Computed values

Compound; Space group; Method; Result
CsLiGa2Te2Se2; C2/m; r²SCAN+rVV10; "unit cell volume 990.4 Å³; number of formula units Z 4; volume per atom 30.95 Å³"
zinc cobalt nickel oxide ZnCoNiO4; Imma; PET-OMat-S (machine-learned potential); "unit cell volume (Z = 4) 282.7 Å³; volume per atom 10.10 Å³"
intermetallic IrPt4; I4/m; r2SCAN meta-GGA; unit cell volume (Z = 2) 150.6 Å³
intermetallic Ni2InZn; I4/mmm; r2SCAN meta-GGA; "conventional cell volume (8 atoms) 107.3 Å³; volume per atom 13.41 Å³"
Ga5BN6; P3m1; r2SCAN meta-GGA; unit cell volume (Z = 1) 126.0 Å³
Ga2BAs2Sb; Cm; PBE+D3; "unit cell volume 259.8 Å³; number of formula units Z 2"
francium rubidium mercury fluoride FrRb2HgF6; P2_1/c; r2SCAN meta-GGA; conventional cell volume (Z = 2) 443.6 Å³
AlB2-type titanium diboride; P6/mmm; r2SCAN meta-GGA; unit cell volume (3 atoms) 25.53 Å³